At the PBEsol+DMFT level, the (100) surface of tetragonal SrRh$_{2}$Zn$_{2}$ in I4/mmm (8.5 Å film) shows a γ$_{el}$ of 3.940 mJ/(mol K²).
At the PBEsol+DMFT level, cubic NbCoNiAl in F$\bar{4}$3m (-1% uniaxial strain along [111]) shows a γ$_{el}$ of 18.104 mJ/(mol K²).
According to PBEsol+DMFT, TiNiCuAl in P-3m1 has a γ$_{el}$ of 6.324 mJ/(mol K²).
According to PBEsol+DMFT, tetragonal Cu$_{2}$CoAl$_{2}$ in I4/mmm has a γ$_{el}$ of 13.520 mJ/(mol K²).
According to PBEsol+DMFT, monoclinic Co$_{3}$Ag$_{3}$Cu in Cm has a γ$_{el}$ of 159.95 mJ/(mol K²).
At the PBEsol+DMFT level, cubic Ti$_{6}$Ga$_{2}$C in Fm$\bar{3}$m shows a γ$_{el}$ of 69.696 mJ/(mol K²).
According to PBEsol+DMFT, hexagonal ZrNiGe in P6$_{3}$mc has a γ$_{el}$ of 2.247 mJ/(mol K²).
At the PBEsol+DMFT level, tetragonal NiGaGe in P4/nmm shows a γ$_{el}$ of 2.802 mJ/(mol K²).
At the PBEsol+DMFT level, trigonal Co$_{3}$Ni$_{5}$Ge$_{4}$ in P3m1 shows a γ$_{el}$ of 25.22 mJ/(mol K²).
At the PBEsol+DMFT level, the (010) surface of orthorhombic Ni$_{2}$Si in Pmmn (3.8 Å film) shows a γ$_{el}$ of 12.015 mJ/(mol K²).
At the PBEsol+DMFT level, the (110) surface of tetragonal TiAuAl in I4mm (6.2 Å film) shows a γ$_{el}$ of 9.768 mJ/(mol K²).
At the PBEsol+DMFT level, tetragonal Sc$_{5}$Co$_{4}$Sn in P4/mmm shows a γ$_{el}$ of 17.04 mJ/(mol K²).